Simulation summary

- CdCu2O3 (space group Pmmn, #59): r2SCAN unit cell volume 142.4 Å³, number of atoms in the cell 12
- KLaRu2O6 (space group P4/mmm, #123): SevenNet-l3i5 (machine-learned potential) unit cell volume 126.6 Å³, number of formula units Z 1, volume per atom 12.66 Å³
- Pd2Si (space group Fm-3m, #225): r2SCAN unit cell volume 183.8 Å³, number of atoms in the cell 12
- ZrTiNbN3 (space group P3m1, #156): PET-OMat-S (machine-learned potential) unit cell volume 65.47 Å³, number of atoms in the cell 6
- In5AlN6 (space group P3m1, #156): HSE06 unit cell volume 175.2 Å³, number of atoms in the cell 12, volume per atom 14.60 Å³
- Na2Sn2S3 (space group I213, #199): r2SCAN unit cell volume 703.6 Å³, number of formula units Z 4
- Ca4BiSb3Se8F4 (space group I4mm, #107): r2SCAN+D3(BJ) unit cell volume (40 atoms) 905.2 Å³
- ScGeSbTe4 (space group Pnma): r2SCAN unit cell volume (28 atoms) 898.0 Å³
- Pt2RuNiSi4 (space group Pm): BLYP unit cell volume 121.6 Å³, number of formula units Z 1
- SnGeSi4 (space group Cm, #8): GFN1-xTB (tight binding) unit cell volume (24 atoms) 616.5 Å³
- Ba3W2O9 (space group R-3c, #167): r2SCAN unit cell volume (hexagonal axes, 84 atoms) 1251 Å³
- Ca3N2 (space group C2/m, #12): PBEsol unit cell volume 503.4 Å³, number of formula units Z 6
- Cs3RbO2 (space group P-4m2, #115): B3PW91 unit cell volume 182.2 Å³, number of formula units Z 1
- PtCu15 (space group P-6m2, #187): r2SCAN+SOC unit cell volume 188.1 Å³, number of atoms in the cell 16
- elpasolite Cs2KScCl6 (space group Fm-3m): WC unit cell volume (Z = 4) 1261 Å³, volume per atom 31.51 Å³
- Ta2Rh3Au (space group Pm, #6): PBEsol unit cell volume 91.90 Å³, number of formula units Z 1, volume per atom 15.32 Å³
- Nb4Al3 (space group P6/mmm): r2SCAN unit cell volume 117.3 Å³, number of formula units Z 1
- triclinic La2W2O9: HSE06 unit cell volume 352.6 Å³, number of atoms in the cell 26, volume per atom 13.56 Å³
- zincblende GaN (space group F-43m, #216): WC unit cell volume (8 atoms) 91.46 Å³, volume per atom 11.43 Å³
- Ag4In2SnSb (space group Pmm2): PBE+D3 unit cell volume (Z = 1) 175.8 Å³, volume per atom 21.97 Å³
- Ni2B (space group I4/mcm, #140): r2SCAN unit cell volume (Z = 4) 102.3 Å³, volume per atom 8.527 Å³
- Ba2HgCdTe4 (space group I-42m): r2SCAN unit cell volume (16 atoms) 542.9 Å³
- CsK2TlCl4 (space group P2/m, #10): r2SCAN unit cell volume (8 atoms) 275.0 Å³
- Re2O7 (space group P212121): r2SCAN0 unit cell volume 1052 Å³, number of atoms in the cell 72